DFT results

Ga2HgS2 (space group P-3m1) by r2SCAN+rVV10 -> unit cell volume 103.9 Å³, number of atoms in the cell 5
NbK3O2S2 (space group Fmm2) by HSEsol -> cell volume V 848.3 Å³, number of atoms in the cell 32, volume per atom 26.51 Å³
Ru3Cu2Si5 (space group R-3m) by PET-OMat-S (machine-learned potential) -> cell volume V (hexagonal axes, Z = 3) 383.0 Å³
GeS (space group P21/m) by rev-vdW-DF2 -> unit-cell volume (4 atoms) 82.32 Å³
GaV4S8 (space group F-43m) by DFT-r2SCAN -> unit cell volume (52 atoms) 913.8 Å³
TaTiSi (space group P-62m) by DFT-r2SCAN -> cell volume 140.8 Å³, number of formula units Z 3
BeFr2Te2 (space group Ibam) by r2SCAN+rVV10 -> volume of the conventional unit cell 813.6 Å³, number of formula units Z 4
MnCs2Te2 (space group Ibam) by MACE-MPA-0 (machine-learned potential) -> unit cell volume 897.1 Å³, number of formula units Z 4
ZnBa2NAs (space group P21/m) by PET-MAD-S 1.6 (machine-learned potential) -> unit cell volume (10 atoms) 260.0 Å³
LiVH2 (space group C2/m) by DFT-r2SCAN -> volume of the unit cell (16 atoms) 123.4 Å³
AlGdB4 (space group Cmmm) by DFT-r2SCAN -> unit cell volume 248.2 Å³, number of formula units Z 4
GaAg2Li (space group Fm-3m) by SevenNet-l3i5 (machine-learned potential) -> conventional cell volume (16 atoms) 260.3 Å³, volume per atom 16.27 Å³
TiGe2O6 (space group C2) by SevenNet-l3i5 (machine-learned potential) -> unit-cell volume 294.3 Å³, number of formula units Z 2
CrWTa4 (space group P4/mmm) by DFT (LDA) -> cell volume V 94.88 Å³, number of atoms in the cell 6
Ga2Ni4Y2Sr (space group C2/m) by DFT-r2SCAN -> conventional cell volume 333.9 Å³, number of atoms in the cell 18
Li2Rb2OBr2 (space group I4/mmm) by DFT-PBEsol -> unit cell volume 329.4 Å³, number of atoms in the cell 14
Mn (elemental manganese) (space group Fm-3m) by MEAM (force field) -> cell volume 50.07 Å³, number of atoms in the cell 4
Mo2W2Se7S (space group P1) by PET-OMat-S+D3(BJ) (machine-learned potential) -> unit-cell volume (12 atoms) 234.5 Å³, volume per atom 19.55 Å³
K2SBr3Cl3 (space group Fmm2) by DFT-r2SCAN -> unit-cell volume 1017 Å³, number of formula units Z 4, volume per atom 28.26 Å³
ThTl2Cl6 (space group Fd-3m) by DFT-PBE -> unit cell volume 6719 Å³, number of formula units Z 8, volume per atom 93.32 Å³
NbTaMg4N6 (space group C2) by r2SCAN+D3(BJ)-ATM -> unit cell volume (24 atoms) 247.6 Å³, volume per atom 10.32 Å³
V7SrO12 (space group C2/m) by r2SCAN+U -> unit-cell volume 417.6 Å³, number of atoms in the cell 40, volume per atom 10.44 Å³
TeSePtS6 (space group Cm) by HSE06+D3 -> cell volume 415.0 Å³, number of formula units Z 2
fluorite TiO2 (space group Fm-3m) by MACE-MPA-0+D3(BJ) (machine-learned potential) -> unit cell volume (12 atoms) 110.5 Å³